Compound, Symmetry, Theory, Result
orthorhombic Ti12CO3N2, Cmm2, DFT (PBEsol), cell volume V 435.7 Å³; number of atoms in the cell 36
cubic Na3As (sodium arsenide), Fm-3m, r2SCAN+D3(BJ), cell volume V 343.0 Å³; number of formula units Z 4
orthorhombic Mo2RhNi, Pmmm, r2SCAN+rVV10, cell volume V 54.84 Å³; number of formula units Z 1
monoclinic GeSiN2O, P2_1, MACE-MPA-0+D3(BJ) (machine-learned potential), cell volume V (Z = 2) 128.7 Å³